DFT results

Task: estimate the rVV10 result for CdSbCl (P2_1/m, no. 11).
Answer: ΔEf -0.62 eV per atom